Calculated properties

Formula & Symmetry & Functional & Remark & Total spin moment [μB/formula unit] \\
\hline
Pt$_{2}$SnSi & #19 & DFT-r2SCAN & - & 0.00 \\
Sc5Te4 & I4/m & DFT-PBEsol & - & 0.00 \\
FeNi$_{2}$Co$_{9}$N$_{3}$ & #164 & revTPSS & another spin order may be lower & 17.88 \\
YFe5B2 & Immm & DFT-r2SCAN & - & 10.62 \\
HfZrTi$_{2}$P$_{2}$ & #107 & DFT-r2SCAN & - & 0.00 \\
RbNaMn$_{2}$As$_{2}$ & #129 & DFT-r2SCAN & - & 0.00 \\
TaCo2 & Cmcm & DFT-PBEsol & - & 0.00 \\
RhNiCu$_{2}$ & #25 & r2SCAN-L & another spin order may be lower & 1.21 \\
cesium titanium trichloride & #194 & r2SCAN+rVV10 & - & 0.00 \\
Ba$_{2}$CaZr$_{2}$O$_{7}$ & #36 & DFT-r2SCAN & - & 0.00 \\
SrIr$_{2}$Al$_{3}$ & #191 & DFT-r2SCAN & - & 0.00 \\
Sr$_{2}$ZrSi$_{3}$O$_{10}$ & #2 & DFT-r2SCAN & - & 0.00 \\
Pb$_{2}$ZrRuO$_{6}$ & #12 & DFT-PBEsol & another spin order may be lower & 1.99 \\
Ca$_{3}$FeRuSe$_{8}$ & #160 & DFT-HSE06 & another spin order may be lower & 3.99 \\
La$_{21}$Fe$_{8}$C$_{12}$Bi$_{7}$ & #225 & DFT-r2SCAN & - & 0.00 \\
hafnium digermanide & #115 & DFT-r2SCAN & - & 0.00 \\
Gd5CuBi3 & P-62m & PBE+U & another spin order may be lower & 39.20 \\
cubic Laves phase HfV$_{2}$ & - & HSE06+D3 & in its own antiferromagnetic order & 0.00 \\
La$_{2}$PtI$_{2}$ & #166 & rev-vdW-DF2 & - & 0.00 \\
ZrMnP & #62 & DFT-PBE & - & 1.94 \\
LaTi$_{6}$O$_{12}$ & #8 & r2SCAN+U & - & 3.00 \\
Bi$_{2}$Sn$_{4}$SiO$_{13}$ & #15 & r2SCAN+rVV10 & - & 0.00 \\
Al2BiP & I-42d & r2SCAN+rVV10 & - & 0.00 \\
mercury telluride & #58 & r2SCAN+rVV10 & - & 0.00 \\